According to r2SCAN+rVV10, BaDy2S4 [Pnma] (at 600 K) has a frequency below which heat is carried in 100 nm grains (50%) of 51 cm-1 and a frequency below which heat is carried in 100 nm grains (90%) of 109 cm-1.